DFT results

* Ba6IrTe2I3 (C2/m): r2SCAN+rVV10 electrons per atom (filled shells, Ba 5p) 6.0, band centre from the Fermi level (filled shells, Ba 5p) -14.74 eV, electrons per atom (filled shells, Ir 5d) 8.8, band centre from the Fermi level (filled shells, Ir 5d) -2.23 eV, electrons per atom (filled shells, Te 5s) 1.9, band centre from the Fermi level (filled shells, Te 5s) -11.72 eV
* Be2(BO3)Cl (R-3c): r²SCAN field gradient Vzz (Be) 0.43 ×10²¹ V/m², field gradient's asymmetry (Be) 0.00, quadrupole coupling size (Be) 0.551 MHz, highest NQR line (Be) 0.275 MHz, field gradient Vzz (B) 2.59 ×10²¹ V/m², field gradient's asymmetry (B) 0.00
* cubic As1 O6 Ra2 Y1 (Fm3̄m): PBEsol shear modulus (Hill average) 86.65 GPa, Young's modulus (Hill average) 217.1 GPa, Poisson's ratio (Hill average) 0.253, longitudinal speed of sound in a polycrystal 5.583 km/s, transverse speed of sound in a polycrystal 3.213 km/s
* orthorhombic Ag1 Au1 Hf2 (Pmma): r²SCAN wavelength (dip in reflectance) 580 nm, reflectance (dip in reflectance) 48 %